First-principles data

According to r2SCAN+rVV10, CuTe2 (space group Pnnm) has a N(E_F) with SOC of 0.51 per eV per atom.